{"compound": "W₂B₇", "space_group": "No. 194", "method": "DFT-r2SCAN", "TDDFT reflectance at 58.4 nm [%]": 46.3, "TDDFT reflectance at 30.4 nm [%]": 0.60, "TDDFT absorption depth at 58.4 nm [nm]": 6.4, "TDDFT absorption depth at 30.4 nm [nm]": 28.0}
{"compound": "CrIrPtBe", "space_group": "No. 99", "method": "DFT-r2SCAN", "TDDFT reflectance at 58.4 nm [%]": 25.6, "TDDFT reflectance at 30.4 nm [%]": 1.5, "TDDFT absorption depth at 58.4 nm [nm]": 5.0, "TDDFT absorption depth at 30.4 nm [nm]": 15.5}
{"compound": "ScMo₇", "space_group": "No. 229", "method": "DFT (LDA)", "TDDFT reflectance at 58.4 nm [%]": 27.8, "TDDFT reflectance at 30.4 nm [%]": 6.16, "TDDFT absorption depth at 58.4 nm [nm]": 6.6, "TDDFT absorption depth at 30.4 nm [nm]": 4.9}